crystal, space group, theory, "calculated electron polaron level relative to the valence band maximum, with any spin-orbit correction to E_g [eV]"
Bi3Sb3F22, P1, "derived from HSE06, and from the study of self-trapping (r²SCAN+rVV10, with the carrier's self-interaction removed), with any spin-orbit correction", 1.44